compound; symmetry; system; method; remark; result; experiment
zinc-blende beryllium telluride; -; substitutional S impurity at the Te site (S_Te), x_S = 12.5%; BLYP+D3(BJ)-ATM; -; "calculated widest gap near the Fermi level 2.012 eV; calculated gap between filled and empty levels 2.012 eV"; undoped BeTe (F-43m): band gap = 2.8 eV (indirect)
amorphous Ta2O5; -; substitutional Ce impurity at the Ta site (Ce_Ta); HSE06; "this method failed its lab check; a learned potential made the glass"; "standard deviation over sites of the transition level above valence band (0/-1) 0.31 eV; standard deviation over sites of the transition level above valence band (-1/-2) 0.33 eV"; -
FePd14Zn; #38; -; r²SCAN+SOC; -; spin magnetisation 0.37 T; -
α-yttrium disilicate; -; -; evGW0; -; calculated band gap 7.94 eV; -
BaP15; P-1; -; r²SCAN+rVV10; -; "highest phonon frequency 473 cm-1; mean phonon frequency 265 cm-1; Debye temperature of the mean phonon frequency 508 K; widest phonon gap 20 cm-1; zero point energy 49.3 meV/atom; isochoric specific heat at 298 K 0.565 J/(g K)"; -
Mg2Ir3Zn; P63/mmc; -; r²SCAN; -; resistivity times mean free path along worst axis 43.7 ×10⁻¹⁶ Ω m²; -
SrCa2CrF8; #47; -; r²SCAN+U; -; "energy above hull 79 meV/atom; density 3.76 g/cm³"; -
Rb2KCdBr5; #140; -; r²SCAN+rVV10; -; formation energy -1.65 eV per atom; -
LaPd2Pt2Ag; #44; -; PBEsol; -; lowest optical phonon at the zone centre (negative if imaginary) 61.68 cm⁻¹; -
TiRh4Zn2Ga; P4/mmm; -; r²SCAN; -; volume 13.6 Å³ per atom; -
cubic Rb3Bi; -; (110)-oriented surface, film 12.6 angstroms in thickness; MS-PBEl; -; surface ionization energy 2.26 eV; -
Cu2Cr3TaS8; #166; (01-12)-oriented surface; r²SCAN; -; adsorption energy of whole H2 in r2SCAN -0.15 eV; -